First-principles data

Formula; Symmetry; Method; Result
TaNiTe2; P3m1; r2SCAN+rVV10; "cell volume V 95.68 Å³; number of atoms in the cell 4; volume per atom 23.92 Å³"
HgIn4P4Te; R3m; DFT-r2SCAN; "cell volume V (hexagonal axes, Z = 3) 821.7 Å³; volume per atom 27.39 Å³"
TaIrGe; F-43m; DFT-PBEsol; "cell volume V 211.9 Å³; number of formula units Z 4"
RbNbO3; Pbcm; DFT-r2SCAN; cell volume V (Z = 4) 368.2 Å³
Y2LaCu; P4mm; DFT-r2SCAN; "cell volume V 114.9 Å³; number of formula units Z 1; volume per atom 28.74 Å³"
Cs28HgZn7P14; R-3; DFT-HSE06; "cell volume V (hexagonal axes) 6488 Å³; number of formula units Z 3; volume per atom 43.25 Å³"
Tl2PoTe3; R-3m; DFT-r2SCAN; cell volume V (hexagonal axes, Z = 3) 661.3 Å³
BiSb5Se9; Cm; HSE06+D3; cell volume V (30 atoms) 825.2 Å³
Heusler Mn2VGa; -; DFT-PBEsol; "cell volume V (16 atoms) 188.5 Å³; volume per atom 11.78 Å³"
LiPH2; P-42_1m; r2SCAN+rVV10; "cell volume V 107.1 Å³; number of atoms in the cell 8"
Cr3SnS8; R-3m; DFT-r2SCAN; cell volume V (hexagonal axes, 36 atoms) 716.4 Å³
Heusler Pd2HfSn; Fm-3m; DFT-r2SCAN; "cell volume V 281.8 Å³; number of formula units Z 4; volume per atom 17.61 Å³"